First-principles data

When CuAlGaS3Br (Cm) is calculated with PBEsol, the conventional cell volume (14 atoms) is 294.7 Å³.

When HfN2Ru (P4/mmm) is calculated with PBEsol, the conventional cell volume (Z = 1) is 42.19 Å³.

We ran PBEsol on Al9Nb2Ti (C2/m) and found that its conventional cell volume (Z = 2) is 375.2 Å³ and its volume per atom is 15.63 Å³.

When CoZn3 (I4/mmm) is calculated with HSE06, the conventional cell volume is 101.9 Å³, the number of atoms in the cell is 8 and the volume per atom is 12.74 Å³.

When HNZr (F-43m) is calculated with SCAN+rVV10, the conventional cell volume (12 atoms) is 124.7 Å³.

We ran PET-MAD-S 1.6 (machine-learned potential) on BiCl6Cs (R-3m) and found that its conventional cell volume (hexagonal axes) is 834.5 Å³ and its number of atoms in the cell is 24.

When Cu2Si (Fm-3m) is calculated with r2SCAN, the conventional cell volume (12 atoms) is 164.6 Å³.

We ran r²SCAN+D3(BJ) on CuF4Rh (Cmmm) and found that its conventional cell volume is 143.6 Å³ and its number of formula units Z is 2.

We ran vdW-DF3-opt2 on CNbV2 (Cmcm) and found that its conventional cell volume is 188.1 Å³ and its number of formula units Z is 4.

We ran MACE-MPA-0 (machine-learned potential) on Cu5Ni4 (I4/mmm) and found that its conventional cell volume is 206.9 Å³ and its number of atoms in the cell is 18.

We ran r²SCAN+rVV10 on Bi3SbSe3 (P2_1/m) and found that its conventional cell volume is 447.9 Å³ and its number of formula units Z is 2.

When Br2ClI3Rb2Zr (Cm) is calculated with HSE06, the conventional cell volume (Z = 2) is 738.0 Å³ and the volume per atom is 41.00 Å³.

When zincblende OZn is calculated with rigid-ion Morse (force field), the conventional cell volume is 93.25 Å³ and the number of atoms in the cell is 8.

When Mg2CdO3 (P-3m1) is calculated with r²SCAN0, the conventional cell volume is 61.98 Å³, the number of atoms in the cell is 6 and the volume per atom is 10.33 Å³.

When CdNa2S4Sn (I-4) is calculated with r2SCAN, the conventional cell volume is 427.5 Å³ and the number of formula units Z is 2.

When zincblende GaP is calculated with PBEsol+D3, the conventional cell volume is 162.5 Å³ and the number of atoms in the cell is 8.